1. glassy Sn–Mg–O (27.5 at.% Sn, 8.7 at.% Mg and 63.8 at.% O): r2SCAN+rVV10 (remark: a learned potential made the glass) electronic dielectric constant 4.01, static dielectric constant 14.9
2. Ag5TlF6 (space group C2/m, No. 12): DFT-r2SCAN distance to the next valence band 0.00 eV
3. Ta4Cu2O11 (space group C2/c, No. 15): DFT-r2SCAN shear modulus 44.4 GPa, Young's modulus 124 GPa, Poisson ratio 0.39, density 8.18 g/cm³, hydrostatic bulk modulus 192 GPa, universal anisotropy index 7.8
4. K2H7P3O9 (space group P-1, No. 2): DFT-r2SCAN gap slope with pressure 142 meV/GPa, theoretical gap slope with log volume -2.44 eV, theoretical least direct gap slope with log volume -2.37 eV, hydrostatic bulk modulus 17.1 GPa
5. Y7SiSe5 (space group Cmcm): DFT-r2SCAN volume 24.7 Å³ per atom
6. Pt3BaGeSi (space group Cmcm, No. 63): DFT-r2SCAN plasma frequency 3.80 eV, rms Fermi velocity 5.62 ×10⁵ m/s, resistivity times mean free path 20.8 ×10⁻¹⁶ Ω m², lowest plasma frequency 2.74 eV, highest plasma frequency 4.25 eV, resistivity times mean free path along best axis 15.2 ×10⁻¹⁶ Ω m²
7. Zn4Au2Y3 (space group C2/m, No. 12): DFT-r2SCAN states at the Fermi level 0.62 per eV per atom
8. Cs3RbW2S8 (space group P-3m1): r2SCAN+rVV10 energy above hull 64 meV/atom, cohesive energy 4.33 eV/atom, density 3.83 g/cm³, formation energy with spin-orbit coupling -1.135 eV/atom
9. GaCrFe2 (space group F-43m, No. 216): DFT-r2SCAN states at the Fermi level per eV per atom of its element (Fe 3d) 0.88, states at the Fermi level per eV per atom of its element (Cr 3d) 0.99, states at the Fermi level per eV per atom of its element (Ga 4s) 0.020, states at the Fermi level per eV per atom of its element (Ga 4p) 0.20
10. Sm3InS6 (space group Pnnm): DFT-r2SCAN bulk modulus 84 GPa
11. La4Zr4BiPb3 (space group I4mm): PET-MAD-S 1.6 (machine-learned potential) shear modulus (Hill average) 29.50 GPa, Young's modulus (Hill average) 76.48 GPa, highest zone-centre vibration of the computed cell 177.2 cm⁻¹, energy of mixing from LaZrBi and LaZrPb in the P4/nmm structure -1.193 meV/atom, Poisson's ratio (Hill average) 0.296, longitudinal speed of sound in a polycrystal 3.522 km/s
12. Pd5Ni4 (space group Immm, No. 71): DFT-r2SCAN shear modulus 66.9 GPa, Young's modulus 178 GPa, Poisson ratio 0.33, density 10.7 g/cm³, hydrostatic bulk modulus 179 GPa, universal anisotropy index 1.1